Calculated properties

When Be1 Li1 O4 Ta1 (I-4) is calculated with PBE, the volume is 12.5 Å³/atom.

We ran PBE+SOC on Al1 In1 P2 (P3m1) and found that its hole mass (harmonic mean over directions) is 0.342 m_e.

When wurtzite aluminum nitride (P63mc) ((0001) in-plane biaxial strain of -2%) is calculated with LAK, the hole mass (harmonic mean over directions) is 0.948 m_e, the energy relative to the unstrained cell is 14.34 meV/atom and the mean in-plane stress, positive in tension is -10.88 GPa.

We ran r²SCAN on SiO2: α-quartz with 1 N and 1 O added, in charge state −2, structure c84ff1 and found that its energy from the start is -0.73 eV.